Calculated properties

formula	space group	functional	result
RbTaTeO6	Imma	HSE06	unit cell volume (Z = 4) 541.8 Å³
GaNi2Zr2Sb	I-42d, no. 122	HSE06	unit cell volume 428.2 Å³; number of formula units Z 4
Zn2Mg3S4Te	P1, no. 1	LDA	unit cell volume 225.1 Å³; number of formula units Z 1
GaCuLi2Sb2	P-4m2, no. 115	HSE06	unit cell volume 119.4 Å³; number of formula units Z 1
CuNiSc4Si6	Fmm2, no. 42	r2SCAN	unit cell volume (Z = 4) 783.8 Å³
Sn2ZrHfO8	Pmm2, no. 25	PBEsol	unit cell volume 245.4 Å³; number of formula units Z 1
Ti2VP3O12	R3c, no. 161	r2SCAN+U	unit cell volume (hexagonal axes, 108 atoms) 1331 Å³
RuIr4	I4/m, no. 87	MACE-MPA-0 (machine-learned potential)	unit cell volume (Z = 2) 143.0 Å³; volume per atom 14.30 Å³
TaPr3O7	Cmcm, no. 63	r2SCAN	unit cell volume (Z = 4) 645.9 Å³; volume per atom 14.68 Å³
Pd2BaAs2	C2/m, no. 12	RPBE	unit cell volume (10 atoms) 228.3 Å³
cobalt digermanide	Fm-3m, no. 225	LDA	unit cell volume (Z = 4) 170.4 Å³; volume per atom 14.20 Å³
α-bismuth tantalate	-	r2SCAN+rVV10	unit cell volume (24 atoms) 328.1 Å³; volume per atom 13.67 Å³
LiGeSe	R-3m	r2SCAN	unit cell volume (hexagonal axes, Z = 6) 404.6 Å³; volume per atom 22.48 Å³
NaRu2P4O14	P-1, no. 2	r2SCAN	unit cell volume (Z = 1) 255.6 Å³; volume per atom 12.17 Å³
Na6MnCl8	Fm-3m	PBEsol	unit cell volume (60 atoms) 1385 Å³
Lu2Ba3O6	Pmmn, no. 59	r2SCAN	unit cell volume (Z = 4) 792.4 Å³; volume per atom 18.01 Å³